Computed values

Compound  Symmetry  Theory  Remark  Result
silicon-selenium glass (5 at.% Si and 95 at.% Se)  -  r2SCAN+rVV10  a learned potential made the glass  clamped-ion relative permittivity 7.01; static permittivity ε_s 8.46
MoPt4Ti5  P4/mmm  r2SCAN meta-GGA  -  density of states at the Fermi level 0.99 per eV per atom
Sc2Ru12P7  P-6  r2SCAN meta-GGA  -  electron-phonon interaction constant λ_el-ph 0.46; proportion of the total e-ph coupling strength λ carried by the three lowest-lying branches 7 %; superconducting transition temperature 1.0 K; T_c^aniso 0.95 K; superconducting transition temperature from the McMillan formula 1.2 K; Tc (Allen-Dynes) 1.2 K
Y3RhPt2GaSn2  Amm2  r2SCAN meta-GGA  -  Rh-site V_zz 8.57 ×10²¹ V/m²; η of the EFG at Rh 0.44; Ga-site V_zz 1.02 ×10²¹ V/m²; η of the EFG at Ga 0.15; modulus of the gallium nuclear quadrupole coupling e²Qq/h 4.20 MHz; highest pure quadrupole resonance frequency of gallium 2.11 MHz
AgMo3O4(PO4)3  P-1  HSE06 hybrid DFT  -  magnitude of the largest Mo magnetic moment within atomic spheres 0.41 Bohr magnetons
C18H24CuN2O12  P-1  r2SCAN+rVV10  -  theoretical electronic band gap 1.53 eV
niobium oxide trifluoride  Cmcm  r2SCAN+rVV10 and r2SCAN  -  Fröhlich coupling constant α for electrons 3.95; conduction-band polaron binding energy 252 meV; Fröhlich polaron coupling constant for holes 5.77; effective LO phonon energy ħω_LO 64 meV
Ca2NiRhSi2  P-4m2  r2SCAN meta-GGA  -  magnetisation μ_0M 0.076 T; degree of spin polarisation at the Fermi energy 4 %
tungsten-cobalt-zirconium-silicon glass (68 at.% W, 12 at.% Co, 8 at.% Zr and 12 at.% Si)  -  r2SCAN meta-GGA  a learned potential made the glass  dens. 15.1 g/cm³
P63/mmc GaS(0001) on P-3m1 CaMg2N2(0001)  -  r2SCAN+rVV10  -  work of separation (WoS) 0.499 J m-2; shortest nearest-neighbour distance across the interface 2.73 Å; interfacial dipole shift 0.630 eV
Fe8Co11Ge4  P-42m  r2SCAN meta-GGA  -  atomic volume 11.8 Å³/atom
Cl8Ga2LiNa  I-4m2  r2SCAN+rVV10  -  shortest Ga–Cl distance 2.17 Å; shortest Li–Cl distance 2.76 Å; shortest Na–Cl distance 2.79 Å